| Compound | Symmetry | Theory | Resistivity of a square wire of width 8 nm at 300 K [uOhm cm] |
|---|---|---|---|
| Cu6ZnGe | P-6m2 | DFT-PBEsol | 12.0 |